| compound | symmetry | system | theory | result |
|---|---|---|---|---|
| LaBiO<sub>2</sub>Se | P2<sub>1</sub>/m | - | r²SCAN | heat of formation -2.19 eV/atom |
| Ba3NiSn2O9 | P-3m1 | - | HSE | calculated minimum direct band gap 0.29 eV |
| Rb<sub>2</sub>NpF<sub>8</sub> | I4/mmm | - | r2SCAN+U | size of the spin moment per neptunium atom with spin-orbit interaction included 0.86 μB; total spin mag. moment incl. SO coupling 0.90 μB per formula unit |
| LiCaVO<sub>4</sub> | Cmcm | calculated at 300 K | r²SCAN | wavenumber below which modes carry 50% of the heat in a polycrystal with 100 nm grains 89 1/cm; wavenumber below which modes carry 90% of the heat in a polycrystal with 100 nm grains 218 1/cm |